scandium trifluoride (ScF₃) in Pm-3m
functional: DFT (PBE)
cell volume V (Z = 1): 66.90 Å³
volume per atom: 16.73 Å³

Pt3Zn3Sn2 in Pmm2
functional: DFT (r2SCAN)
cell volume V (8 atoms): 133.5 Å³
volume per atom: 16.68 Å³

AlGaSeS in P3m1
functional: PET-OMAD-S+D3(BJ) (machine-learned potential)
cell volume V: 85.99 Å³
number of formula units Z: 1

ZnHgSeTe in R3m
functional: DFT (LDA)
cell volume V (hexagonal axes): 326.7 Å³
number of formula units Z: 3

Co₈Ca₃B₆ in Fmmm
functional: DFT (r2SCAN)
cell volume V (Z = 4): 745.3 Å³
volume per atom: 10.96 Å³

polar orthorhombic hafnia in Pca2₁
functional: PET-MAD-S 1.6 (machine-learned potential)
cell volume V: 133.7 Å³
number of formula units Z: 4

B1 table salt
functional: optB88-vdW
cell volume V: 175.0 Å³
number of formula units Z: 4
volume per atom: 21.87 Å³

CdZn₂Pd₃Y₃ in Amm2
functional: DFT (PBEsol)
cell volume V (Z = 2): 352.5 Å³
volume per atom: 19.59 Å³

rutile titania in P4₂/mnm
functional: HSEsol
cell volume V (6 atoms): 60.54 Å³

CrInS₃ in R-3
functional: DFT (r2SCAN)
cell volume V (hexagonal axes, Z = 6): 588.0 Å³

Y2PF3 in Cmmm
functional: PET-MAD-S 1.6 (machine-learned potential)
cell volume V (12 atoms): 288.2 Å³
volume per atom: 24.01 Å³

Y2Ta3Si4 in P21/c
functional: DFT (PBE)
cell volume V: 322.4 Å³
number of formula units Z: 2

rock-salt RbF in Fm-3m
functional: DFT (r2SCAN)
cell volume V (8 atoms): 179.0 Å³
volume per atom: 22.37 Å³

Al₂Cr₃NbC₂ in P3m1
functional: HSEsol+SOC
cell volume V: 91.21 Å³
number of atoms in the cell: 8

cubic rubidium hexafluorogermanate in Fm-3m
functional: DFT (r2SCAN)
remark: doubtful
cell volume V (36 atoms): 612.6 Å³

Cs3Pu4Br12 in Immm
functional: r²SCAN+rVV10
cell volume V (38 atoms): 1526 Å³